DFT results

We ran r2SCAN meta-GGA on YBi₃V₄O₁₆ (space group C222) and found that its energy above hull is 3 meV/atom, its cohesive energy is 5.54 eV/atom, its density is 5.78 g/cm³ and its formation energy with spin-orbit coupling is -2.335 eV/atom.
We ran r2SCAN+rVV10 on C₁₇H₁₆O₄S₂ (space group C2/c) and found that its energy above hull is 240 meV/atom, its cohesive energy is 4.92 eV/atom and its density is 1.53 g/cm³.
When Li₄Y₃BiSe₈ (space group R3̄m) is calculated with r2SCAN meta-GGA, the energy above hull is 4 meV/atom, the cohesive energy is 4.25 eV/atom, the density is 5.01 g/cm³ and the formation energy with spin-orbit coupling is -1.650 eV/atom.
We ran r2SCAN+rVV10 on FrPu₂Cl₇ (space group Cmmm) and found that its energy above hull is 25 meV/atom, its density is 4.85 g/cm³ and its formation energy with spin-orbit coupling is -2.433 eV/atom.
We ran r2SCAN+rVV10 on C₁₁H₁₃N₃O₈ (space group P1̄) and found that its energy above hull is 190 meV/atom, its cohesive energy is 4.89 eV/atom and its density is 1.67 g/cm³.
We ran r2SCAN+rVV10 on Bi₂ZnS₄ (space group Fd3̄m) and found that its energy above hull is 91 meV/atom, its cohesive energy is 3.24 eV/atom, its density is 5.88 g/cm³ and its formation energy with spin-orbit coupling is -0.412 eV/atom.
We ran r2SCAN meta-GGA on YAuOSe (space group P21) and found that its energy above hull is 86 meV/atom, its cohesive energy is 5.31 eV/atom, its density is 7.05 g/cm³ and its formation energy with spin-orbit coupling is -2.074 eV/atom.
We ran r2SCAN meta-GGA on La₃NpO₄Cl₄ (space group P4mm) and found that its energy above hull is 18 meV/atom, its cohesive energy is 6.13 eV/atom, its density is 6.15 g/cm³ and its formation energy with spin-orbit coupling is -3.387 eV/atom.
When Na₂V₃SeS₆ (space group Amm2) is calculated with r2SCAN meta-GGA, the energy above hull is 39 meV/atom, the cohesive energy is 4.16 eV/atom and the density is 3.57 g/cm³.
We ran r2SCAN+rVV10 on BaLaCuSe₃ (space group Cmcm) and found that its energy above hull is 0.0 meV/atom, its cohesive energy is 4.99 eV/atom and its density is 5.80 g/cm³.
When Ba₂BiScO₆ (space group Fm3̄m) is calculated with r2SCAN meta-GGA, the energy above hull is 0.0 meV/atom, the cohesive energy is 5.42 eV/atom, the density is 7.04 g/cm³ and the formation energy with spin-orbit coupling is -2.630 eV/atom.
We ran r2SCAN+rVV10 on C₂H₆Br₂S (space group P2₁/c) and found that its energy above hull is 17 meV/atom, its cohesive energy is 3.43 eV/atom and its density is 2.47 g/cm³.
We ran r2SCAN+U on SrMnO₄ (space group P2₁/c) and found that its energy above hull is 110 meV/atom and its density is 4.02 g/cm³.
We ran r2SCAN+U on Rb₃Cd₂MnF₉ (space group P3̄m1) and found that its energy above hull is 0.0 meV/atom and its density is 4.74 g/cm³.
When Cs₂RaP₂O₆ (space group R3̄m) is calculated with r2SCAN meta-GGA, the energy above hull is 12 meV/atom, the cohesive energy is 5.00 eV/atom, the density is 4.90 g/cm³ and the formation energy with spin-orbit coupling is -2.575 eV/atom.
When Cs₂NiPd₃F₁₂ (space group C2/m) is calculated with r2SCAN+U, the energy above hull is 22 meV/atom and the density is 4.80 g/cm³.
We ran r2SCAN+rVV10 on Cs₂RbH₃ (space group P3̄m1) and found that its energy above hull is 8 meV/atom, its cohesive energy is 1.85 eV/atom and its density is 3.34 g/cm³.
When Fr₂AgNbS₄ (space group Fddd) is calculated with r2SCAN+rVV10, the energy above hull is 0.0 meV/atom, the density is 4.87 g/cm³ and the formation energy with spin-orbit coupling is -1.201 eV/atom.
We ran r2SCAN+rVV10 on C₆H₃Br₃N₂ (space group Pca2₁) and found that its energy above hull is 469 meV/atom, its cohesive energy is 4.54 eV/atom and its density is 2.73 g/cm³.
We ran r2SCAN meta-GGA on Tl3HgZn2F9 (space group P-3m1) and found that its energy above hull is 5 meV/atom, its cohesive energy is 3.32 eV/atom, its density is 8.08 g/cm³ and its formation energy with spin-orbit coupling is -2.101 eV/atom.
When CsYCoBr6 (space group C2) is calculated with r2SCAN+U+rVV10, the energy above hull is 56 meV/atom and the density is 3.73 g/cm³.
When RaCu2O2 (space group I41/amd) is calculated with r2SCAN meta-GGA, the energy above hull is 0.0 meV/atom, the cohesive energy is 4.41 eV/atom, the density is 7.32 g/cm³ and the formation energy with spin-orbit coupling is -1.420 eV/atom.
When KClF₆ (space group R3̄) is calculated with r2SCAN meta-GGA, the energy above hull is 0.0 meV/atom, the cohesive energy is 2.20 eV/atom and the density is 2.79 g/cm³.
We ran r2SCAN meta-GGA on CsPO2F2 (space group Pnma) and found that its energy above hull is 0.0 meV/atom, its cohesive energy is 4.63 eV/atom and its density is 3.39 g/cm³.